In2Ga2Se3S [Fmm2] was studied in PET-MAD-S 1.6 (machine-learned potential), where its unit cell volume equals 817.3 Å³ and its number of formula units Z equals 4.

Within PBE0, CoScF6 (cobalt scandium fluoride) [R-3] is found to have a conventional cell volume (hexagonal axes) of 356.6 Å³ and a number of formula units Z of 3.